{"formula": "rock-salt TiC", "xc": "PET-MAD-S 1.6 (machine-learned potential)", "volume of the unit cell (Z = 4) [Å³]": 82.01}
{"formula": "Sn2TeS", "sg": "P4/mmm", "xc": "SevenNet-l3i5 (machine-learned potential)", "volume of the unit cell [Å³]": 115.3, "number of formula units Z": 1}
{"formula": "ordered Ge0.5Si2.5N4", "sg": "F-43m", "xc": "SevenNet-0+D3(BJ) (machine-learned potential)", "volume of the unit cell (56 atoms) [Å³]": 481.3, "volume per atom [Å³]": 8.595}
{"formula": "Bi2Po2Se", "sg": "R-3m", "xc": "r2SCAN+rVV10", "volume of the unit cell (hexagonal axes) [Å³]": 512.1, "number of atoms in the cell": 15, "volume per atom [Å³]": 34.14}
{"formula": "intermetallic Ca2IrZn6", "sg": "P-3m1", "xc": "SevenNet-l3i5 (machine-learned potential)", "volume of the unit cell (Z = 1) [Å³]": 166.8}
{"formula": "hafnium telluride (HfTe2)", "sg": "P-3m1", "xc": "PBE+D3(BJ)", "volume of the unit cell [Å³]": 85.99, "number of formula units Z": 1}
{"formula": "gallium aluminum oxide (GaAlO3)", "sg": "R3c", "xc": "DFT-PBEsol", "volume of the unit cell (hexagonal axes, Z = 6) [Å³]": 273.4}
{"formula": "Zr4SiN3", "sg": "P2/m", "xc": "PET-MAD-S 1.6 (machine-learned potential)", "volume of the unit cell (8 atoms) [Å³]": 111.5}